| Formula | Space group | experiment | Functional | Remark | Result |
|---|---|---|---|---|---|
| cubic Li<sub>3</sub>ScMg<sub>4</sub> | Im-3m | - | r2SCAN | - | ρ<sub>calc</sub> 1.54 g cm⁻³; energy of cohesion 1.91 eV/atom; density of states at the Fermi level 0.741 per eV per atom |
| tetragonal Na<sub>4</sub>MgNiTi<sub>2</sub>O<sub>8</sub> | P4/mmm | - | r2SCAN+U | - | ρ<sub>calc</sub> 3.99 g cm⁻³; energy above the convex hull of competing phases 295 meV per atom |
| Zr8NbPb3C6 | P63/mcm | - | r2SCAN | - | ρ<sub>calc</sub> 8.47 g cm⁻³; energy above the convex hull of competing phases 10 meV per atom; energy of cohesion 6.73 eV/atom; density of states at the Fermi level 0.29 per eV per atom |
| orthorhombic Ca<sub>2</sub>N (dicalcium nitride) | Pbcn | - | r2SCAN | - | ρ<sub>calc</sub> 2.49 g cm⁻³; energy above the convex hull of competing phases 190 meV per atom; energy of cohesion 3.69 eV/atom; density of states at the Fermi level 0.22 per eV per atom |
| monoclinic WCu<sub>3</sub> | P2<sub>1</sub> | - | r2SCAN | - | ρ<sub>calc</sub> 12.19 g cm⁻³; energy above the convex hull of competing phases 65 meV per atom; energy of cohesion 4.85 eV/atom; density of states at the Fermi level 0.33 per eV per atom |
| NbFe2Rh3 | P4mm | - | r2SCAN | - | ρ<sub>calc</sub> 10.41 g cm⁻³; energy above the convex hull of competing phases 44 meV per atom; energy of cohesion 5.69 eV/atom; density of states at the Fermi level 0.65 per eV per atom |
| tetragonal BiCrO<sub>4</sub> | I4<sub>1</sub>md | - | r2SCAN+U | - | ρ<sub>calc</sub> 7.59 g cm⁻³; energy above the convex hull of competing phases 134 meV per atom |
| cubic Zr<sub>2</sub>SiN<sub>4</sub> | Fd-3m | - | r2SCAN | - | ρ<sub>calc</sub> 5.36 g cm⁻³; energy above the convex hull of competing phases 314 meV per atom; energy of cohesion 6.35 eV/atom; density of states at the Fermi level 0.16 per eV per atom |
| hexagonal Hf<sub>4</sub>CuGaC<sub>2</sub> | P-6m2 | - | r2SCAN | - | ρ<sub>calc</sub> 11.47 g cm⁻³; average nearest-neighbor distance 2.414 angstrom; a 3.268 angstrom; cell length c 13.64 angstrom; Hf-site bond length averaged over the 3 nearest neighbours 2.278 angstrom |
| amorphous Al58Si28Ca14 oxide | - | - | r2SCAN+rVV10 | a learned potential made the glass | density d 2.82 g cm⁻³ |
| rhombohedral ordered AgGa<sub>1.5</sub>Al<sub>1.5</sub> | R32 | - | r2SCAN | - | ρ<sub>calc</sub> 6.178 g cm⁻³; average nearest-neighbor distance 2.640 angstrom; a 7.280 angstrom; cell length c 8.887 angstrom; Ga-site bond length averaged over the 14 nearest neighbours 2.994 angstrom |
| monoclinic Ni<sub>3</sub>VO<sub>5</sub> | Cm | - | r2SCAN+U | - | ρ<sub>calc</sub> 5.67 g cm⁻³; energy above the convex hull of competing phases 61 meV per atom |
| Ti2Ni-type Mg<sub>2</sub>Pd | - | - | revTPSS | - | ρ<sub>calc</sub> 4.76 g cm⁻³; density of states at the Fermi level 0.41 per eV per atom |
| rhombohedral Sc<sub>2</sub>GeS | R-3m | - | r2SCAN | - | ρ<sub>calc</sub> 4.15 g cm⁻³; energy above the convex hull of competing phases 24 meV per atom; energy of cohesion 5.24 eV/atom; density of states at the Fermi level 0.20 per eV per atom |
| tetragonal Nb<sub>3</sub>Ge<sub>2</sub> | P4/mbm | - | r2SCAN+rVV10 | - | ρ<sub>calc</sub> 8.48 g cm⁻³; energy above the convex hull of competing phases 42 meV per atom; energy of cohesion 6.21 eV/atom; density of states at the Fermi level 0.61 per eV per atom |
| HfTa2W8 | C2/m | - | r2SCAN | - | ρ<sub>calc</sub> 18.31 g cm⁻³; average nearest-neighbor distance 2.744 angstrom; a 16.43 angstrom; b-axis length 3.195 angstrom; cell length c 7.210 angstrom; conventional unit cell angle β 105.4 deg |
| a-Si–Al–O–N (30 at.% Si, 8 at.% Al, 42.2 at.% O and 19.8 at.% N) | - | - | r2SCAN+rVV10 | a learned potential made the glass | density d 2.70 g cm⁻³ |
| IrAl6 | Cmcm | - | PBEsol | - | ρ<sub>calc</sub> 5.37 g cm⁻³; energy above the convex hull of competing phases 67 meV per atom; density of states at the Fermi level 0.36 per eV per atom |
| rhombohedral Ba<sub>7</sub>GdAlZrTi<sub>6</sub>O<sub>24</sub> | R3m | - | r2SCAN | - | ρ<sub>calc</sub> 6.13 g cm⁻³; energy above the convex hull of competing phases 37 meV per atom; energy of cohesion 6.51 eV/atom |
| MnTi3N4 | I4/mmm | - | r2SCAN | - | ρ<sub>calc</sub> 5.57 g cm⁻³; energy above the convex hull of competing phases 18 meV per atom; energy of cohesion 6.15 eV/atom; density of states at the Fermi level 0.39 per eV per atom |
| monoclinic ordered MgSb<sub>0.5</sub>As<sub>1.5</sub> | C2 | - | HSE06 | - | ρ<sub>calc</sub> 4.257 g cm⁻³; average nearest-neighbor distance 2.555 angstrom; a 9.541 angstrom; b-axis length 7.849 angstrom; cell length c 4.703 angstrom; conventional unit cell angle β 118.9 deg |
| tetragonal V<sub>3</sub>W<sub>2</sub>C<sub>3</sub> | I4/mmm | - | PBEsol | - | ρ<sub>calc</sub> 10.82 g cm⁻³; energy above the convex hull of competing phases 136 meV per atom; density of states at the Fermi level 0.72 per eV per atom |
| NdPdSb2 | P4/nmm | - | r2SCAN | - | ρ<sub>calc</sub> 8.22 g cm⁻³; energy above the convex hull of competing phases 20 meV per atom; density of states at the Fermi level 0.61 per eV per atom |
| LiScRhBi | F-43m | - | PBEsol | - | ρ<sub>calc</sub> 8.83 g cm⁻³; energy above the convex hull of competing phases 34 meV per atom |
| tetragonal VAu | P4/mmm | - | r2SCAN | - | ρ<sub>calc</sub> 12.88 g cm⁻³; energy of cohesion 4.16 eV/atom; density of states at the Fermi level 0.86 per eV per atom |
| rhombohedral CsSnCl<sub>3</sub> (cesium tin trichloride) | R3m | CsSnCl3 (monoclinic, P21/c): density = 3.46 g/cm³ (single crystal, X-ray density) | r2SCAN+rVV10 | - | ρ<sub>calc</sub> 3.50 g cm⁻³; energy of cohesion 3.33 eV/atom |
| orthorhombic Si<sub>2</sub>Se | Pmmn | - | r2SCAN+rVV10 | - | ρ<sub>calc</sub> 3.38 g cm⁻³; energy above the convex hull of competing phases 159 meV per atom; energy of cohesion 4.21 eV/atom |
| monoclinic FeCoNi<sub>4</sub> | C2/m | - | r2SCAN | - | ρ<sub>calc</sub> 9.02 g cm⁻³; energy above the convex hull of competing phases 32 meV per atom; energy of cohesion 4.71 eV/atom; density of states at the Fermi level 0.64 per eV per atom |
| tetragonal Ga(NO<sub>2</sub>)(NO<sub>3</sub>)<sub>4</sub> | I-4 | - | r2SCAN+rVV10 | - | ρ<sub>calc</sub> 2.51 g cm⁻³ |
| pyrochlore Lu2Ti2O7 | Fd-3m | density = 7290 kg/m³ | r2SCAN | - | ρ<sub>calc</sub> 7.41 g cm⁻³; energy above the convex hull of competing phases 19 meV per atom; energy of cohesion 7.04 eV/atom |
| amorphous In44Zn41Sn15 oxide | - | - | r2SCAN+rVV10 | a learned potential made the glass | volumetric mass density 6.332 g cm⁻³; tensile modulus 107 GPa; ⟨CN_cation⟩ 5.07; average bond distance 2.086 angstrom; formation energy relative to the pure elements -1.69 eV/atom |
| tetragonal Li<sub>2</sub>SrSiO<sub>4</sub> (lithium strontium orthosilicate) | I-42m | - | r2SCAN | - | ρ<sub>calc</sub> 3.62 g cm⁻³; energy above the convex hull of competing phases 10 meV per atom; energy of cohesion 5.51 eV/atom |